Computed values

Calculations on In5CuSe4S4 (P-42m) with HSE06+SOC yield an undoped a-axis Seebeck coefficient at 900 K of -663 uV/K and a Seebeck coefficient along c at zero doping and T = 900 K of -688 uV/K.
With r²SCAN, we obtain for GdLiO2 (Pnma) a mean phonon frequency ⟨ω⟩ for Li atoms of 410 cm-1, a mean phonon frequency ⟨ω⟩ for Gd atoms of 137 cm-1 and a mean phonon frequency ⟨ω⟩ for O atoms of 375 cm-1.